Computed values

CaLa2Bi3 (Immm) by r²SCAN+rVV10 => volume of the unit cell (Z = 2) 428.8 Å³, volume per atom 35.73 Å³
monoclinic ordered Mg0.5Cd0.5S (Cm) by r²SCAN => volume of the unit cell (16 atoms) 383.1 Å³, volume per atom 23.94 Å³
SrCaSn2O6 (I-42m) by SevenNet-l3i5 (machine-learned potential) => volume of the unit cell 267.5 Å³, number of formula units Z 2
orthorhombic Ta3W4Ru (Pmm2) by PET-OMAD-S (machine-learned potential) => volume of the unit cell (Z = 1) 130.9 Å³, volume per atom 16.37 Å³
antifluorite K2Se by PET-OMat-S+D3(BJ) (machine-learned potential) => volume of the unit cell 442.1 Å³, number of formula units Z 4, volume per atom 36.84 Å³
fcc Rh by BLYP => volume of the unit cell 59.68 Å³, number of atoms in the cell 4
orthorhombic Ta3O2 (Aem2) by MACE-MPA-0 (machine-learned potential) => volume of the unit cell 559.9 Å³, number of atoms in the cell 40
tetragonal Cr2C (I4/mcm) by r²SCAN-L => volume of the unit cell 107.1 Å³, number of formula units Z 4
rhombohedral Ba2Pd3In (R-3m) by r²SCAN => volume of the unit cell (hexagonal axes, 18 atoms) 426.4 Å³
monoclinic Ba4SrAu2S2O6 (C2/m) by r²SCAN => volume of the unit cell 618.9 Å³, number of atoms in the cell 30
monoclinic NaUCl5 (C2/c) by r²SCAN+U => volume of the unit cell 888.2 Å³, number of atoms in the cell 28
TaNb3Co4 (I4mm) by HISS => volume of the unit cell 224.9 Å³, number of formula units Z 2